{"formula": "ZrTiCu2", "sg": "Fm-3m", "xc": "r²SCAN", "shear modulus [GPa]": 36.5, "Young's modulus [GPa]": 100, "Poisson ratio": 0.37, "density [g/cm³]": 6.92, "hydrostatic bulk modulus [GPa]": 129, "universal anisotropy index": 0.26}
{"formula": "WMn4Al3", "sg": "P4/mmm", "xc": "r²SCAN", "shear modulus [GPa]": 103, "Young's modulus [GPa]": 251, "Poisson ratio": 0.21, "density [g/cm³]": 7.61, "hydrostatic bulk modulus [GPa]": 143, "universal anisotropy index": 0.53}
{"formula": "cadmium sulfate", "sg": "Cmcm", "xc": "r²SCAN", "shear modulus [GPa]": 29.3, "Young's modulus [GPa]": 76.0, "Poisson ratio": 0.30, "density [g/cm³]": 4.39, "hydrostatic bulk modulus [GPa]": 57.6, "universal anisotropy index": 0.78, "observed": "CdSO4 (Pmn21): density = 4.691 g/cm³ (293 K)"}
{"formula": "Ag2MgTeSe4", "sg": "Imma", "xc": "r²SCAN", "shear modulus [GPa]": 24.7, "Young's modulus [GPa]": 65.7, "Poisson ratio": 0.33, "density [g/cm³]": 6.33, "hydrostatic bulk modulus [GPa]": 65.1, "universal anisotropy index": 0.25}
{"formula": "MnGa2", "sg": "P-1", "xc": "r²SCAN", "shear modulus [GPa]": 26, "Young's modulus [GPa]": 70}
{"formula": "Li3TaMo2Os2Ir4", "sg": "Immm", "xc": "r2SCAN+rVV10", "shear modulus [GPa]": 118, "Young's modulus [GPa]": 307}
{"formula": "Cd2SeS", "sg": "P-4m2", "xc": "r²SCAN", "shear modulus [GPa]": 16, "Young's modulus [GPa]": 44}
{"formula": "C9H4Cl6O4", "sg": "P2_1", "xc": "r2SCAN+rVV10", "shear modulus [GPa]": 7.1, "Young's modulus [GPa]": 17.8, "Poisson ratio": 0.25, "density [g/cm³]": 1.94, "hydrostatic bulk modulus [GPa]": 11.4, "universal anisotropy index": 1.1}
{"formula": "InGa2N3", "sg": "Cmc2_1", "xc": "r²SCAN", "shear modulus [GPa]": 90, "Young's modulus [GPa]": 232}
{"formula": "LaPdPb", "sg": "P-62m", "xc": "r²SCAN", "shear modulus [GPa]": 35.4, "Young's modulus [GPa]": 92.7, "Poisson ratio": 0.31, "density [g/cm³]": 10, "hydrostatic bulk modulus [GPa]": 80.5, "universal anisotropy index": 0.07}
{"formula": "Ca3ScNi8", "sg": "R3m", "xc": "r²SCAN", "shear modulus [GPa]": 44.6, "Young's modulus [GPa]": 118, "Poisson ratio": 0.32, "density [g/cm³]": 6.02, "hydrostatic bulk modulus [GPa]": 112, "universal anisotropy index": 0.23}
{"formula": "Gd3Y13O24", "sg": "C2", "xc": "r²SCAN", "shear modulus [GPa]": 64.5, "Young's modulus [GPa]": 169, "Poisson ratio": 0.31, "density [g/cm³]": 5.54, "hydrostatic bulk modulus [GPa]": 147, "universal anisotropy index": 0.11}
{"formula": "Sr2Ca3As4", "sg": "P21/c", "xc": "r2SCAN+rVV10", "shear modulus [GPa]": 32.1, "Young's modulus [GPa]": 79.0, "Poisson ratio": 0.23, "density [g/cm³]": 4.14, "hydrostatic bulk modulus [GPa]": 48.2, "universal anisotropy index": 0.19}
{"formula": "Mg2Ni3O8", "sg": "C2/m", "xc": "r2SCAN+U", "shear modulus [GPa]": 63.3, "Young's modulus [GPa]": 168, "Poisson ratio": 0.33, "density [g/cm³]": 4.68, "hydrostatic bulk modulus [GPa]": 155, "universal anisotropy index": 2.7}
{"formula": "Y2GaTe", "sg": "P6_3/mmc", "xc": "r2SCAN+rVV10", "shear modulus [GPa]": 31, "Young's modulus [GPa]": 79}
{"formula": "HfZr9Al2", "sg": "P4/mmm", "xc": "r²SCAN", "shear modulus [GPa]": 48.7, "Young's modulus [GPa]": 125, "Poisson ratio": 0.28, "density [g/cm³]": 6.70, "hydrostatic bulk modulus [GPa]": 96.8, "universal anisotropy index": 0.93}
{"formula": "Ca2Cu3", "sg": "Cmce", "xc": "r²SCAN", "shear modulus [GPa]": 24, "Young's modulus [GPa]": 63}
{"formula": "Sc3SiC", "sg": "Pm-3m", "xc": "r²SCAN", "shear modulus [GPa]": 94.2, "Young's modulus [GPa]": 222, "Poisson ratio": 0.18, "density [g/cm³]": 3.37, "hydrostatic bulk modulus [GPa]": 114, "universal anisotropy index": 0.13}
{"formula": "KNiO2", "sg": "C2/m", "xc": "r2SCAN+U", "shear modulus [GPa]": 20, "Young's modulus [GPa]": 51}
{"formula": "Ni9RuAl2", "sg": "P4/mmm", "xc": "r²SCAN", "shear modulus [GPa]": 99.0, "Young's modulus [GPa]": 256, "Poisson ratio": 0.29, "density [g/cm³]": 8.46, "hydrostatic bulk modulus [GPa]": 204, "universal anisotropy index": 1.0}
{"formula": "GdBiO3", "sg": "R-3", "xc": "r²SCAN", "shear modulus [GPa]": 36, "Young's modulus [GPa]": 94}
{"formula": "Rb4MnF6", "sg": "R-3c", "xc": "r2SCAN+U", "shear modulus [GPa]": 16.1, "Young's modulus [GPa]": 41.1, "Poisson ratio": 0.28, "density [g/cm³]": 3.97, "hydrostatic bulk modulus [GPa]": 30.8, "universal anisotropy index": 0.24}
{"formula": "C7H6AgNO2", "sg": "Pna21", "xc": "r2SCAN+rVV10", "shear modulus [GPa]": 5.7, "Young's modulus [GPa]": 15.4, "Poisson ratio": 0.35, "density [g/cm³]": 2.42, "hydrostatic bulk modulus [GPa]": 16.7, "universal anisotropy index": 1.8}
{"formula": "Y2NiSi2", "sg": "C2/m", "xc": "r²SCAN", "shear modulus [GPa]": 68.4, "Young's modulus [GPa]": 168, "Poisson ratio": 0.23, "density [g/cm³]": 5.14, "hydrostatic bulk modulus [GPa]": 103, "universal anisotropy index": 0.13}
{"formula": "Ni5Si", "sg": "P-62m", "xc": "r²SCAN", "shear modulus [GPa]": 78.5, "Young's modulus [GPa]": 212, "Poisson ratio": 0.35, "density [g/cm³]": 8.55, "hydrostatic bulk modulus [GPa]": 233, "universal anisotropy index": 0.49}
{"formula": "CrB-type YbSi", "sg": "Cmcm", "xc": "r²SCAN", "shear modulus [GPa]": 50.9, "Young's modulus [GPa]": 122, "Poisson ratio": 0.20, "density [g/cm³]": 7.67, "hydrostatic bulk modulus [GPa]": 67.8, "universal anisotropy index": 0.29, "observed": "density = 8.169 g/cm³ (X-ray)"}
{"formula": "CuCdIn4", "sg": "P4/mcc", "xc": "r2SCAN+rVV10", "shear modulus [GPa]": 20, "Young's modulus [GPa]": 53}
{"formula": "molybdenum sulfide selenide", "sg": "P-3m1", "xc": "r2SCAN+D4", "shear modulus [GPa]": 35, "Young's modulus [GPa]": 86}
{"formula": "MoPt2Ge2Si", "sg": "Pmc2_1", "xc": "r²SCAN", "shear modulus [GPa]": 86.8, "Young's modulus [GPa]": 226, "Poisson ratio": 0.30, "density [g/cm³]": 11.7, "hydrostatic bulk modulus [GPa]": 187, "universal anisotropy index": 0.26}
{"formula": "Ba2Sr6Ag", "sg": "Fm-3m", "xc": "r²SCAN", "shear modulus [GPa]": 5.9, "Young's modulus [GPa]": 15.2, "Poisson ratio": 0.30, "density [g/cm³]": 3.03, "hydrostatic bulk modulus [GPa]": 12.4, "universal anisotropy index": 1.1}
{"formula": "CoMn5O12", "sg": "C2/m", "xc": "r2SCAN+U+rVV10", "shear modulus [GPa]": 51.9, "Young's modulus [GPa]": 128, "Poisson ratio": 0.23, "density [g/cm³]": 4.68, "hydrostatic bulk modulus [GPa]": 44.1, "universal anisotropy index": 13}
{"formula": "Sc2FeCo5B2", "sg": "P4/mbm", "xc": "r²SCAN", "shear modulus [GPa]": 124, "Young's modulus [GPa]": 306}